compound, space group, theory, remark, magnetic moment per formula unit [μB]
MgCu2Be3, "R3m, No. 160", DFT (r2SCAN), -, 0.00
KTlC4, "Cmmm, No. 65", r2SCAN+rVV10, -, 0.00
LiSnN, P63mc, optB86b-vdW, -, 0.00
MnBi2Te4, "R-3m, No. 166", LDA (VWN), other calculations of this phase find no net moment, 5.00
SrEuCl2F2, P4/nmm, DFT (r2SCAN), -, 7.00
VOsP, Pnma, DFT (r2SCAN), -, 0.00
ZnGaAsS, "Pmn2_1, No. 31", r2SCAN+rVV10, -, 0.00
Cu2Cr3GeS8, "R-3m, No. 166", DFT (r2SCAN), -, 0.00
Na2LuSbTe4, "P2/m, No. 10", r2SCAN+D3, -, 0.00
Ag2Mn2B2O7, "P-31c, No. 163", DFT (r2SCAN), another spin order may be lower, 8.00
Eu2ZnP2, "Cmc2_1, No. 36", DFT (r2SCAN), -, 14.0
Hf3Sn2O8, Pc, DFT (r2SCAN), -, 0.00